First-principles data

At the r2SCAN+rVV10 level, Mg2CdTe3 (Cc, No. 9) (at 300 K) shows a median mean free path of heat carriers of 160 nm, a median group velocity vg of the heat carriers of 1.8 km s⁻¹ and a median relaxation time of heat-carrying phonons of 90 ps.